First-principles data

PBEsol run on orthorhombic NaTl3Br4 (space group Cmmm, no. 65) finished: volume = 33.2 Å³ per atom
r2SCAN run on Cu2ZnSiS4 (space group Pmn21) finished: vibrational free energy (50 K) = 44 meV/atom, vibrational free energy (100 K) = 41 meV/atom, vibrational free energy (200 K) = 26 meV/atom, vibrational free energy (298 K) = 2 meV/atom, vibrational free energy (600 K) = -113 meV/atom, vibrational free energy (1000 K) = -324 meV/atom